{"compound": "BSe", "space_group": "P-3m1", "system": "sheet, 2 layers", "method": "r2SCAN+D3(BJ)", "cleavage energy [J/m2]": 0.30}
{"compound": "Na2H6PtO6", "space_group": "P-3", "system": "sheet, 2 layers", "method": "HSE06+D3", "cleavage energy [J/m2]": 0.57}
{"compound": "hafnium titanium sulfide Hf3TiS8", "space_group": "R-3m", "system": "2D sheet, 3 layers", "method": "PET-OMat-S+D3(BJ) (machine-learned potential)", "cleavage energy [J/m2]": 0.40}
{"compound": "ZrTeS4", "space_group": "C2/m", "system": "2D sheet, 3 layers", "method": "rVV10", "cleavage energy [J/m2]": 0.38}
{"compound": "YHBrI", "space_group": "P-3m1", "system": "sheet, 1 layer", "method": "r2SCAN+D3(BJ)", "cleavage energy [J/m2]": 0.24}
{"compound": "CoAlCl6", "space_group": "C2", "system": "sheet, 2 layers", "method": "r2SCAN+rVV10", "cleavage energy [J/m2]": 0.23}
{"compound": "In3SeF7", "space_group": "P3m1", "system": "2D sheet, 2 layers", "method": "r2SCAN+D3(BJ)", "cleavage energy [J/m2]": 0.11}
{"compound": "TiVPtSe6", "space_group": "Cm", "system": "sheet, 2 layers", "method": "r2SCAN+D3(BJ)", "cleavage energy [J/m2]": 0.45}
{"compound": "hafnium zirconium titanium selenide Hf2ZrTiSe8", "space_group": "C2/m", "system": "2D sheet, 2 layers", "method": "PET-OMAD-S+D3(BJ) (machine-learned potential)", "cleavage energy [J/m2]": 0.81}
{"compound": "nickel selenide NiSe", "space_group": "R-3m", "system": "2D sheet, 4 layers", "method": "DFT-LDA", "cleavage energy [J/m2]": 0.50}
{"compound": "cadmium tin oxide CdSn5O6", "space_group": "Pm", "system": "2D sheet, 1 layer", "method": "rev-vdW-DF2", "cleavage energy [J/m2]": 0.44}
{"compound": "InSb3S6", "space_group": "Cmc21", "system": "2D sheet, 1 layer", "method": "PET-OMat-S+D3(BJ) (machine-learned potential)", "cleavage energy [J/m2]": 0.55}
{"compound": "Sb2AsSe2", "space_group": "C2/m", "system": "2D sheet, 2 layers", "method": "rVV10", "cleavage energy [J/m2]": 0.59}
{"compound": "molybdenum rhenium selenide MoReSe4", "space_group": "Pmmn", "system": "2D sheet, 4 layers", "method": "r2SCAN+D3(BJ)", "cleavage energy [J/m2]": 0.49}
{"compound": "Ge2ZrF8", "space_group": "C2/m", "system": "2D sheet, 2 layers", "method": "r2SCAN+rVV10", "cleavage energy [J/m2]": 0.24}
{"compound": "CdCl2-type NiO2", "system": "2D sheet, 3 layers", "method": "MACE-MPA-0+D3(BJ) (machine-learned potential)", "cleavage energy [J/m2]": 0.35}
{"compound": "iridium tin sulfide IrSnS4", "space_group": "C2/m", "system": "2D sheet, 2 layers", "method": "r2SCAN+D3(BJ)", "cleavage energy [J/m2]": 0.40}
{"compound": "Bi2SSeI2", "space_group": "Pm", "system": "2D sheet, 1 layer", "method": "rVV10", "cleavage energy [J/m2]": 0.27}
{"compound": "Hf4SnSe9Te", "space_group": "Cm", "system": "2D sheet, 1 layer", "method": "HSE06+D3", "cleavage energy [J/m2]": 0.23}
{"compound": "magnesium iodide MgI2", "space_group": "R-3m", "system": "2D sheet, 2 layers", "method": "PET-OMat-S+D3(BJ) (machine-learned potential)", "cleavage energy [J/m2]": 0.22}
{"compound": "GeSb2SeTe3", "space_group": "Pm", "system": "sheet, 2 layers", "method": "r2SCAN+rVV10", "cleavage energy [J/m2]": 0.36}
{"compound": "zirconium sulfide ZrS2", "space_group": "R-3m", "system": "2D sheet, 4 layers", "method": "r2SCAN+D3(BJ)-ATM", "cleavage energy [J/m2]": 0.26}
{"compound": "HgB2C8N8", "space_group": "P-3m1", "system": "2D sheet, 1 layer", "method": "r2SCAN+D3(BJ)", "cleavage energy [J/m2]": 0.35}
{"compound": "MoSSe", "space_group": "Pmmn", "system": "sheet, 4 layers", "method": "MACE-MPA-0+D3(BJ) (machine-learned potential)", "cleavage energy [J/m2]": 0.56}